First-principles data

Q: What does r2SCAN+U give for Rb3Li2PuF9 (P-3m1)?
A: The spontaneous magnetization is 0.19 T.

Q: What does SCAN+rVV10 give for tetragonal Nb-Cu-Ga compound Nb4CuGa (I422, #97)?
A: The atomic volume is 16.3 Å^3/atom.

Q: What does r2SCAN+U+rVV10 give for TiBr2F (Immm)?
A: The mh* (∥ a) is 1.1 m0, the mh* along c is 3.5 m0 and the mh* along b is 43 m0.

Task: estimate the r2SCAN with HSE06 band edges result for a substitutional Er impurity at the Ag site in orthorhombic Ag3AsS4 (Pmn2_1, #31) (Wyckoff position 2a at (0, 0.15, 0), chemical potentials most favourable to the defect) (remark: further charges may be stable).
Answer: formation energy ΔEf with the Fermi level at the center of the bandgap 1.86 eV

Task: estimate the r²SCAN result for ScZr5 (Amm2).
Answer: elastic modulus c44 49.7 GPa, elastic modulus c55 37.2 GPa and elastic modulus c66 39.2 GPa

Q: What does HSE06 give for orthorhombic cesium cobalt sulfide CsCoS2 (Immm, #71)?
A: The net spin moment is 1.00 μB/atom.

Task: estimate the r2SCAN with HSE06 band edges result for N on O's site in Cd3(AsO4)2 (P21/c) (site 4e at 0.08 0.57 0.67) (remark: further charges may be stable).
Answer: (3+/2+) triple donor level above the valence band 1.16 eV, (3+/2+) triple donor level below the conduction band 2.34 eV, (2+/0) transition level above the valence band 1.52 eV, (2+/0) transition level below the conduction band 1.98 eV, (0/−) acceptor level above the valence band 2.09 eV and (0/−) acceptor level below the conduction band 1.42 eV

Q: What does r2SCAN+rVV10 give for glassy Te-Se-As (26 at.% Se and 25 at.% As, balance Te) (remark: a learned potential made the glass; this method failed its lab check; its conductivities tend to be low)?
A: The Allen-Feldman thermal conductivity at 300 K is 0.133 W/(m K) and the thermal diffusivity at 300 K is 0.109 mm²/s.

Task: estimate the DD-r2SCANH with spin-orbit coupling result for orthorhombic lead scandium oxide PbSc2O4 (Pnma, #62).
Answer: lowest direct band-to-band transition energy minus band gap in DD-r2SCANH 0.31 eV

Q: What does r²SCAN give for tetragonal O5SiV2 (I4_1/amd, #141)?
A: The atomic volume is 11.2 Å^3/atom.

Task: estimate the rVV10 result for monoclinic CrS5SeTa2 (Cm, #8).
Answer: wavenumber of the lowest-lying optical phonon at the Brillouin zone centre (negative if imaginary) 88.25 cm-1

Q: What does r²SCAN give for hexagonal WC (P-6m2)?
A: The compression modulus is 404 GPa.
When it is measured, the bulk modulus is 384 GPa (WC-type (Bh), given as compressive modulus).

Task: estimate the the Bethe-Salpeter equation (on r2SCAN's bands, from G0W0's gap) result for tetragonal strontium indium oxide Sr3In2O6 (I4/mmm, #139) (gap: G0W0).
Answer: calculated lowest dipole-allowed excitonic transition energy (using the G_0W_0 gap) 3.35 eV

Q: What does PET-OMAD-S (machine-learned potential) give for TlAsTe2 (R3m)?
A: The isotropic shear modulus μ (Hill approximation) is 15.26 GPa, the VRH Young's modulus is 40.18 GPa, the C11 is 50.92 GPa, the C12 is 27.42 GPa, the C13 is 29.13 GPa and the C33 is 56.22 GPa.

Q: What does r²SCAN give for cubic BaLaO6ScTa (F-43m, #216)?
A: The E_form is -3.41 eV/atom.

Q: What does r²SCAN give for tetragonal Zr-Ir-Cu compound Zr4IrCu (I422, #97)?
A: The compression modulus is 132 GPa.

Task: estimate the r²SCAN result for Ni3Pt (P63/mmc).
Answer: zz component of the Ni electric-field-gradient tensor in its principal axis system -2.12 ×10²¹ V/m², EFG asymmetry (Ni) 0.46, magnitude of CQ(Ni) 8.29 MHz and highest-frequency Ni NQR line 4.29 MHz

Q: What does r2SCAN+rVV10 give for tetragonal rubidium potassium zinc chloride Rb2KZnCl5 (I4/mcm, #140)?
A: The convex hull distance ΔE_hull is 20 meV per atom, the E_coh per atom is 3.24 eV/atom and the mass density is 2.91 g/cm3.

Task: estimate the r²SCAN result for the (101) surface of PrRh2P2 (P4/nmm) (ending in P over Rh).
Answer: surface energy σ 1.13 J m⁻²

Q: What does r2SCAN shifted to the HSE06 gap give for rhombohedral O8PbRb2Se2 (R-3m, #166)?
A: The static refractive index n(0) is 1.79, the high-frequency relative permittivity is 3.19, the 589 nm refractive index is 1.81, the zero-frequency electronic birefringence Δn(0) is 0.007, the double refraction for 589 nm light is 0.005 and the νd is 41.

Task: estimate the r²SCAN result for orthorhombic erbium iridium silicide ErIrSi (Pnma, #62).
Answer: volume-normalised absorption cross-section of a small spherical particle in water over 400–700 nm 12 μm²/μm³ and volume-normalised absorption cross-section of a small spherical particle in water over 700–1350 nm 5.4 μm²/μm³

Task: estimate the r2SCAN+rVV10 result for monoclinic ClI2La2N (C2/m, #12).
Answer: calculated energy band gap 1.99 eV

Q: What does r2SCAN+rVV10 give for C10H13NO2S (P-1)?
A: The magnitude of CQ(S) is 5.22 MHz and the highest-frequency S NQR line is 2.67 MHz.

Task: estimate the PBEsol result for monoclinic GeO8SiSn2 (C2/m, #12).
Answer: wavenumber of the lowest-lying optical phonon at the Brillouin zone centre (negative if imaginary) 121.0 cm-1, mean clamped-ion dielectric constant 4.407, direction-averaged lattice contribution to the thermal conductivity at 300 K 23.23 W/(m K), average κL at 300 K (isotopically pure) 23.95 W/(m K) and directionally averaged long-wavelength refractive index 2.099

Task: estimate the G0W0 from r2SCAN result for orthorhombic BiNO4 (Pcca, #54).
Answer: calculated G₀W₀ gap 4.88 eV

Q: What does r²SCAN give for the (001) facet of monoclinic cobalt indium titanium sulfide CoInTiS3 (P2_1/m, #11) (top layer S, then TiS)?
A: The sphere-integrated magnetic moment of the topmost cobalt atoms is 1.71 Bohr magnetons.

Task: estimate the r²SCAN result for orthorhombic ordered ZnIn1.5Ga4.5 (Immm, #71).
Answer: unscreened plasma energy of the conduction electrons 6.73 eV, lowest bare plasma energy over all polarisations 6.22 eV, position of the lowest plasmon resonance 12.93 eV, −Re(ε)/Im(ε) at a wavelength of 633 nm 1.6, opaque-surface solar absorptance α_sol 14 % and VLT (10 nm film) 9 %

Q: What does r²SCAN give for Y10In3Sn3 (P-62m)?
A: The zz component of the In electric-field-gradient tensor in its principal axis system is 13.7 ×10²¹ V/m², the EFG asymmetry (In) is 0.10, the magnitude of CQ(In) is 255 MHz, the highest-frequency In NQR line is 42.5 MHz, the zz component of the Sn electric-field-gradient tensor in its principal axis system is 12.0 ×10²¹ V/m² and the EFG asymmetry (Sn) is 0.12.

Task: estimate the Eliashberg theory (on r2SCAN's linear response, with PBEsol's spin-orbit correction) result for tetragonal Au-Al compound Au4Al3 (I4/mmm, #139).
Answer: Sommerfeld constant from r2SCAN with any spin-orbit coupling correction included 3.01 mJ/(mol K²), Tc (anisotropic Eliashberg, r2SCAN, any SOC correction included) 0.0 K, λep 0.36, isotropic Eliashberg Tc 0.0 K, r2SCAN λ⟨ω²⟩ with spin-orbit correction where applied 68 meV² and r2SCAN logarithmically averaged phonon energy ħω_log, with the spin-orbit coupling correction if any 6.9 meV

Q: What does r²SCAN give for orthorhombic dysprosium aluminum germanide DyAlGe (Cmcm, #63)?
A: The elastic modulus c11 is 175 GPa, the elastic modulus c12 is 61.8 GPa, the elastic modulus c13 is 32.5 GPa, the elastic modulus c22 is 157 GPa, the elastic modulus c23 is 40.6 GPa and the elastic modulus c33 is 208 GPa.

Q: What does r²SCAN give for LiNi2IrO6 (R3)?
A: The calculated energy band gap is 0.00 eV.

Task: estimate the DD-PBE0 result for triclinic B3KS5 (P1, #1) (ε_[010] = +2.4%, uniaxial).
Answer: calculated minimum direct band gap 4.473 eV